Ni4TiSiO8 (F-43m)
functional: PBE
remark: another spin order may be lower
magnetic moment: 8.00 μB per formula unit

Al$_2$SiO$_2$N$_2$ (Pm, monoclinic)
functional: r2SCAN
magnetic moment: 0.00 μB per formula unit

CoRhGe$_2$ (Pmn2$_1$, orthorhombic)
functional: LDA
magnetic moment: 0.00 μB per formula unit

Ba2InSbO6 (Fm-3m)
functional: r2SCAN+rVV10
magnetic moment: 0.00 μB per formula unit

Rb2Ni2F9 (Pm-3m)
functional: r2SCAN+U
magnetic moment: 0.00 μB per formula unit

KAs2BrCl6 (Ima2)
functional: r2SCAN+rVV10
magnetic moment: 0.00 μB per formula unit

Sr$_9$In$_3$O$_2$ (P$\bar{3}$m1, trigonal)
functional: r2SCAN
magnetic moment: 0.00 μB per formula unit

LiMnCl$_6$ (C2/m, monoclinic)
functional: HSE06
remark: another spin order may be lower
magnetic moment: 2.0 μB per formula unit

Fe$_2$Pt$_3$Ni$_3$ (P$\bar{4}$m2, tetragonal)
functional: PBEsol
remark: another spin order may be lower
magnetic moment: 9.30 μB per formula unit

In$_2$Mo$_3$O$_{12}$ (Pbcn, orthorhombic)
functional: HSE06
magnetic moment: 0.00 μB per formula unit

TiNb$_2$ (C2/m, monoclinic)
functional: r2SCAN
magnetic moment: 0.00 μB per formula unit

CaB2H6 (R-3)
functional: r2SCAN
magnetic moment: 0.00 μB per formula unit